First-principles data

r2SCAN meta-GGA gives a neutral Zn-on-As antisite (next to 1 Hf, 2 La and 3 Zn) in LaZnHfAs3 in P21/m (24-atom cell) a DOS within ~0.4 eV of E_F of 0.247 states/eV per atom. r²SCAN+rVV10 predicts that non-crystalline As₂₅Ge₃₀Se₄₅ (remark: a learned potential made the glass) has a density of 4.57 g/cm³. r²SCAN+rVV10 shifted to the HSE06 gap gives C₃H₆K₂N₁₀O₄ in P-1, No. 2 an index of refraction at 589 nm along a principal axis tilted 18° from a of 1.48, an index of refraction at 589 nm along a principal axis tilted 37° from b of 1.82 and a principal index of refraction at λ = 589 nm with vibration direction 13° from c of 1.99. DFT (PBEsol) predicts that Al3 Ni4 W1 in I4/mmm, No. 139 has an average volume per atom of 12.3 Å3/atom. r²SCAN+U predicts that Ag1 Cu1 F8 Tl2 in P-1, No. 2 has a number of 3d electrons per copper atom in filled states of 9.1, a copper 3d band centre (filled states only, Fermi level at zero) of -4.96 eV, a number of 2p electrons per fluorine atom in filled states of 5.6 and a fluorine 2p band centre (filled states only, Fermi level at zero) of -4.96 eV. r2SCAN meta-GGA predicts that Al1 Nb1 Pt2 in P6₃/mmc, No. 194 has a ΔE_f of -0.86 eV per atom. r2SCAN meta-GGA gives Fe1 Hf2 Ir1 in Fm-3m, No. 225 a d_NN(Hf–Fe) of 2.79 angstrom and a d_NN(Hf–Ir) of 2.79 angstrom. r2SCAN meta-GGA predicts that N1 Nb3 O7 Sr1 in Cm, No. 8 has a single-crystal elastic constant C44 of 51.6 GPa, a single-crystal elastic constant C55 of 45.5 GPa, a single-crystal elastic constant C66 of 35.3 GPa, a single-crystal elastic constant C15 of -1.4 GPa, a single-crystal elastic constant C25 of -3.9 GPa and a single-crystal elastic constant C35 of -0.8 GPa. r²SCAN+U+rVV10 gives Cl6 Cr1 Tl1 Y1 in C2, No. 5 an energy above hull (E_hull) of 43 meV atom⁻¹, a density of 3.50 g/cm³ and a spin-orbit-corrected formation energy per atom of -1.832 eV per atom. r²SCAN+rVV10 predicts that As1 Ca1 La1 Se1 in R3m, No. 160 (300 K) has a grain-interior phonon thermal conductivity parallel to a at 100 nm grain size of 5.4 W m⁻¹ K⁻¹, a κ_L ∥ b (within one 100 nm grain) of 5.4 W m⁻¹ K⁻¹ and a lattice thermal conductivity along the c axis within a single 100 nm grain of 3.0 W m⁻¹ K⁻¹. r²SCAN+U+rVV10 gives Al1 Cl6 Cr1 in C2, No. 5 a d_NN(Al–Cl) of 2.32 angstrom and a d_NN(Cr–Cl) of 2.35 angstrom. r²SCAN+U ΔSCF, scaled to measurement gives N-melilite (Y₂Si₃O₃N₄) an estimated energy of the first Ce³⁺ 4f–5d absorption band of 2.84 eV. HSE06 hybrid DFT predicts that Be1 Cs2 Rb2 Sb2 in R-3m, No. 166 has a theoretical minimum direct band gap of 1.93 eV, a theoretical band gap in the presence of spin-orbit coupling of 1.76 eV and a theoretical smallest direct gap including spin–orbit coupling (SOC) of 1.76 eV. r²SCAN+rVV10 gives N2 Nb3 in Immm, No. 71 a ΔE_f of -1.13 eV per atom. r2SCAN meta-GGA gives wurtzite-stannite CZSiS (uniaxially strained by +2.25% along [001], zero transverse strain) a static ε_r of 9.0. r²SCAN + SOC gives holes in Cu2 S1 Se2 Sn1 in Cmc2₁, No. 36 (remark: The undoped crystal's own electrons and holes change the coefficient by 10 μV/K or more up to 10¹⁹ per cm³ at 300 K, up to 10²⁰ at 600 K and up to 10²⁰ at 900 K, and the second set's often at heavier doping and lower temperature too. Those values, of which some even have their sign reversed, hang on the gap, and on giving electrons and holes the same relaxation time. r2SCAN usually makes a gap too narrow. HSE06 gives these bands a gap of 0.43 eV) a 600 K Seebeck coefficient when doped to 1e+18 carriers per cubic centimeter of -71 μV K⁻¹, a 600 K Seebeck coefficient when doped to 1e+19 carriers per cubic centimeter of -35 μV K⁻¹, a 600 K Seebeck coefficient when doped to 1e+20 carriers per cubic centimeter of 194 μV K⁻¹ and a 600 K Seebeck coefficient when doped to 1e+21 carriers per cubic centimeter of 129 μV K⁻¹. r2SCAN meta-GGA gives Al3 C3 Y1 in P6₃/mmc, No. 194 an average volume per atom of 12.5 Å3/atom. HISS gives Ag1 Cu1 Sn1 Te3 in P2₁/m, No. 11 a DOS within ~0.4 eV of E_F of 0.394 states/eV per atom. r2SCAN meta-GGA predicts that Cu6 Pd3 Pt2 in R-3m, No. 166 has a theoretical energy gap of 0.00 eV. r2SCAN meta-GGA gives Ba2LaF6 in Immm a vibrational Helmholtz free energy at 50 K of 34 meV atom⁻¹, a vibrational Helmholtz free energy at 100 K of 30 meV atom⁻¹, a vibrational Helmholtz free energy at 200 K of 13 meV atom⁻¹, a vibrational Helmholtz free energy at 298 K of -15 meV atom⁻¹, a vibrational Helmholtz free energy at 600 K of -144 meV atom⁻¹ and a vibrational Helmholtz free energy at 1000 K of -373 meV atom⁻¹. r²SCAN+rVV10 gives Hg1 I2 O2 Pb2 in C2/m, No. 12 a u_rms(O) along a at 298 K of 0.105 angstrom, a r.m.s. amplitude of vibration of oxygen parallel to the b axis at 298 K of 0.117 angstrom, a u_rms(I) along a at 298 K of 0.129 angstrom and a r.m.s. amplitude of vibration of iodine parallel to the b axis at 298 K of 0.120 angstrom. r2SCAN meta-GGA gives C2 Ga1 Ge1 Mo4 in P-6m2, No. 187 an incompressibility of 215 GPa. r2SCAN meta-GGA gives B2 Eu3 Ni13 in P6/mmm, No. 191 a free-carrier plasma frequency of 2.55 eV, an RMS Fermi velocity of 1.70 ×10⁵ m/s, a resistivity–mean free path product (ρλ) of 18.0 ×10⁻¹⁶ Ω m², a min. plasma freq. of 2.45 eV, a max. plasma freq. of 2.73 eV and a resistivity–mean free path product along the best axis of 17.7 ×10⁻¹⁶ Ω m². r²SCAN + SOC predicts that holes in Ti3Sn2O10 in Cmm2 has a (S²σ/τ)_max at T = 300 K of 4.6 ×10¹⁰ W/(m K² s), a (S²σ/τ)_max at T = 600 K of 12 ×10¹⁰ W/(m K² s) and a (S²σ/τ)_max at T = 900 K of 18 ×10¹⁰ W/(m K² s).